According to rev-vdW-DF2, HfSe<sub>2</sub> (hafnium diselenide) (R-3m) has a lowest Γ-point phonon frequency excluding acoustic modes (imaginary reported as negative) of 97.75 1/cm.
At the PET-OMat-S (machine-learned potential) level, C1 N1 Nb1 Ti1 (P2/m) shows a lowest Γ-point phonon frequency excluding acoustic modes (imaginary reported as negative) of 81.99 1/cm.
According to MACE-MPA-0 (machine-learned potential), Al5 Co4 Ru1 (P4/mmm) has a lowest Γ-point phonon frequency excluding acoustic modes (imaginary reported as negative) of 93.01 1/cm.
According to HSE06+D3(BJ), Hf1 Se3 Te1 Zr1 (P3m1) (-2.25% strain along [1-100], no Poisson relaxation) has a lowest Γ-point phonon frequency excluding acoustic modes (imaginary reported as negative) of 30.59 1/cm.
At the hybrid DFT (HSE06) level, Au1 Pd1 Zn1 (I4mm) (+2.25% isotropic strain within the (001) plane) shows a lowest Γ-point phonon frequency excluding acoustic modes (imaginary reported as negative) of 101.7 1/cm.
At the DFT (r2SCAN) level, ZrPd2O6 (P-31m) (+0.5% uniaxial strain along [1-100]) shows a lowest Γ-point phonon frequency excluding acoustic modes (imaginary reported as negative) of 195.3 1/cm, an ε<sub>∞</sub> (isotropic average) of 8.778 and a mean long-wavelength refractive index of 2.963.
According to r2SCAN+D3(BJ), As2 F2 O6 Zr1 (P-3m1) has a lowest Γ-point phonon frequency excluding acoustic modes (imaginary reported as negative) of -38.24 1/cm.
At the rVV10 level, PCl2Br (P1) shows a lowest Γ-point phonon frequency excluding acoustic modes (imaginary reported as negative) of 56.18 1/cm.
At the DFT (r2SCAN) level, Ni3B (R-3c) shows a lowest Γ-point phonon frequency excluding acoustic modes (imaginary reported as negative) of 92.05 1/cm.
At the DFT (PBEsol) level, Zr2Co2Ag (Immm) (on the lattice of Zr2Co2Cu) shows a lowest Γ-point phonon frequency excluding acoustic modes (imaginary reported as negative) of 117.2 1/cm.
According to DFT (PBEsol), NaLiGeF6 (P312) has a lowest Γ-point phonon frequency excluding acoustic modes (imaginary reported as negative) of 117.5 1/cm, an ε<sub>∞</sub> (isotropic average) of 1.975, a mean long-wavelength refractive index of 1.405 and a signed birefringence (n<sub>ε</sub> − n<sub>ω</sub>) of -0.027.
According to PET-OMAD-S (machine-learned potential), In1 N7 Sc6 (I4/mmm) has a lowest Γ-point phonon frequency excluding acoustic modes (imaginary reported as negative) of 94.06 1/cm.
According to DFT (PBEsol), Cs<sub>3</sub>BO<sub>3</sub> (cesium orthoborate) (P6<sub>3</sub>/m) has a lowest Γ-point phonon frequency excluding acoustic modes (imaginary reported as negative) of 30.04 1/cm.
According to DFT (r2SCAN), Ta2CO (P4/mmm) has a lowest Γ-point phonon frequency excluding acoustic modes (imaginary reported as negative) of -190.6 1/cm.
According to DFT (PBEsol), Bi1 Ir1 La1 O6 (P312) has a lowest Γ-point phonon frequency excluding acoustic modes (imaginary reported as negative) of 68.52 1/cm.
At the DFT (r2SCAN) level, C1 Hf3 (Immm) shows a lowest Γ-point phonon frequency excluding acoustic modes (imaginary reported as negative) of 110.1 1/cm.
According to DFT (PBEsol), Sn4Se3Te (R-3m) (+0.75% biaxial strain in the (0001) plane) has a lowest Γ-point phonon frequency excluding acoustic modes (imaginary reported as negative) of 20.74 1/cm.
According to DFT (r2SCAN), Hg3 Mg1 S2 Te2 (Amm2) (in the unit cell of CdHg<sub>3</sub>S<sub>2</sub>Te<sub>2</sub>) has a lowest Γ-point phonon frequency excluding acoustic modes (imaginary reported as negative) of 14.03 1/cm.
According to hybrid DFT (HSE06), Be5 Mg1 S2 Te4 (P3m1) (uniaxially strained by -3% along [0001]) has a lowest Γ-point phonon frequency excluding acoustic modes (imaginary reported as negative) of 28.79 1/cm.
According to SevenNet-l3i5 (machine-learned potential), Ca1 In2 O1 S3 (Cm) (in the unit cell of CaBi<sub>2</sub>S<sub>3</sub>O) has a lowest Γ-point phonon frequency excluding acoustic modes (imaginary reported as negative) of -69.75 1/cm.
At the MACE-MPA-0+D3(BJ) (machine-learned potential) level, wolframite-type nickel molybdate (P2/c) (remark: not the ground state) shows a lowest Γ-point phonon frequency excluding acoustic modes (imaginary reported as negative) of 103.0 1/cm.
According to DFT (r2SCAN), As1 Co1 Pd1 (F-43m) (remark: doubtful: a missing or small moment may come from starting with too little spin, or none) has a lowest Γ-point phonon frequency excluding acoustic modes (imaginary reported as negative) of 194.3 1/cm.
At the PET-OMat-S (machine-learned potential) level, VMo2 (P-3m1) shows a lowest Γ-point phonon frequency excluding acoustic modes (imaginary reported as negative) of 210.4 1/cm.
At the hybrid DFT (HSE06) level, RhPt2Zn (Cmmm) shows a lowest Γ-point phonon frequency excluding acoustic modes (imaginary reported as negative) of 73.12 1/cm.